Computed values

At the r²SCAN + SOC level, orthorhombic C2H4N6O in Pnn2, #34 shows a magnitude of the valence-band spin splitting of 0.00 meV and a SOC-induced conduction-band spin splitting of 0.00 meV.
According to r²SCAN+rVV10, monoclinic GaBr3 (gallium tribromide) in P21/c, #14 has a G of 6.5 GPa, an elastic modulus (E) of 16.0 GPa, a transverse contraction ratio of 0.23, a density of 4.07 g/cm3, a bulk modulus of elasticity of 9.7 GPa and a universal anisotropy factor AU of 1.0. In the lab, GaBr3 (orthorhombic) shows a density of 3.69 g/cm³ (298 K).